Computed values

Ni2 O6 U1 in C2/m, no. 12 / r2SCAN+U / volume of the unit cell (Z = 2): 194.6 Å³ / volume per atom: 10.81 Å³
HfMo2N3 in P63/mmc / r2SCAN / volume of the unit cell (12 atoms): 126.8 Å³ / volume per atom: 10.57 Å³
ZnGaAsPo in R3m / r2SCAN / volume of the unit cell (hexagonal axes): 323.3 Å³ / number of atoms in the cell: 12 / volume per atom: 26.94 Å³
Pt1 Rh2 Y3 in P4/mmm, no. 123 / PBEsol / volume of the unit cell: 118.6 Å³ / number of formula units Z: 1
Ga3 In1 P4 in P-4m2, no. 115 / GFN1-xTB (tight binding) / volume of the unit cell: 185.3 Å³ / number of formula units Z: 1
As1 Co3 O8 in R-3m, no. 166 / PBEsol / volume of the unit cell (hexagonal axes): 372.2 Å³ / number of atoms in the cell: 36
Al2 Ga1 V3 Zn6 in C2/m, no. 12 / PET-OMat-S (machine-learned potential) / volume of the unit cell: 340.2 Å³ / number of formula units Z: 2
Si2B15O13S9 in P-1 / r2SCAN+rVV10 / volume of the unit cell (Z = 2): 1029 Å³ / volume per atom: 13.19 Å³
Ca3ZnO in Pm-3m / AM05 / volume of the unit cell: 108.5 Å³ / number of formula units Z: 1
Ge3 Ir2 Pt2 Si1 in Pm, no. 6 / LDA / volume of the unit cell (8 atoms): 122.1 Å³
O6 Pd1 Ta2 in P-42_1m, no. 113 / r2SCAN / volume of the unit cell (Z = 2): 217.4 Å³
Mn2 Pt1 Ti1 in F-43m, no. 216 / r2SCAN / volume of the unit cell (Z = 4): 242.4 Å³
As3 S1 Th2 in P4mm, no. 99 / r2SCAN / volume of the unit cell (Z = 1): 140.7 Å³
Ag1 Au2 in Immm, no. 71 / r2SCAN / volume of the unit cell (6 atoms): 104.6 Å³ / volume per atom: 17.44 Å³
Al4 Ce1 Ir1 Si2 in P4/mmm, no. 123 / PET-OMat-S (machine-learned potential) / volume of the unit cell: 145.0 Å³ / number of formula units Z: 1
Mg1 O2 Zn1 in R-3m, no. 166 / PBE+D4 / volume of the unit cell (hexagonal axes, 12 atoms): 118.1 Å³ / volume per atom: 9.839 Å³